Sc$_3$O$_2$Se$_2$ (No. 12) by r2SCAN meta-GGA → E above hull 78 meV per atom, cohesive energy E$_c$ 6.04 eV atom⁻¹, DOS at E$_F$ 0.49 per eV per atom, γ$_{bare}$ 8.12 mJ/(mol K²), crystal density 4.51 g cm⁻³
Sc$_4$SnN$_2$S (No. 187) by r2SCAN meta-GGA → E above hull 45 meV per atom, cohesive energy E$_c$ 5.75 eV atom⁻¹, DOS at E$_F$ 0.34 per eV per atom, γ$_{bare}$ 6.48 mJ/(mol K²), crystal density 4.75 g cm⁻³, formation energy with SOC -1.761 eV atom⁻¹
YIn$_2$F$_4$ (No. 139) by r2SCAN meta-GGA → E above hull 130 meV per atom, cohesive energy E$_c$ 4.74 eV atom⁻¹, DOS at E$_F$ 0.11 per eV per atom, γ$_{bare}$ 1.89 mJ/(mol K²), crystal density 3.87 g cm⁻³
Fe$_3$CoAl$_4$ (No. 123) by r2SCAN meta-GGA → E above hull 15 meV per atom, cohesive energy E$_c$ 4.44 eV atom⁻¹, DOS at E$_F$ 0.23 per eV per atom, γ$_{bare}$ 4.32 mJ/(mol K²), crystal density 5.66 g cm⁻³
Nb4InGaC2 (P-6m2) by r2SCAN meta-GGA → E above hull 1 meV per atom, cohesive energy E$_c$ 6.34 eV atom⁻¹, DOS at E$_F$ 0.44 per eV per atom, γ$_{bare}$ 8.32 mJ/(mol K²), crystal density 7.95 g cm⁻³
Zr6RuIn2 (P-62m) by r2SCAN meta-GGA → E above hull 47 meV per atom, cohesive energy E$_c$ 5.39 eV atom⁻¹, DOS at E$_F$ 1.10 per eV per atom, γ$_{bare}$ 23.31 mJ/(mol K²), crystal density 7.38 g cm⁻³
LaYNi2Ge4 (Amm2) by r2SCAN meta-GGA → E above hull 5 meV per atom, cohesive energy E$_c$ 4.88 eV atom⁻¹, DOS at E$_F$ 0.42 per eV per atom, γ$_{bare}$ 8.00 mJ/(mol K²), crystal density 7.15 g cm⁻³
La$_4$AuZn (No. 62) by r2SCAN meta-GGA → E above hull 41 meV per atom, cohesive energy E$_c$ 3.83 eV atom⁻¹, DOS at E$_F$ 0.99 per eV per atom, γ$_{bare}$ 13.98 mJ/(mol K²), crystal density 7.37 g cm⁻³, formation energy with SOC -0.409 eV atom⁻¹